Computed values

tetragonal Al₄P₂AsSb (space group P4̄2m) / DFT (LDA) / cell volume V 180.2 Å³ / number of formula units Z 1
Mg3La2YAg3 (space group Amm2) / DFT-PBEsol / cell volume V (18 atoms) 438.3 Å³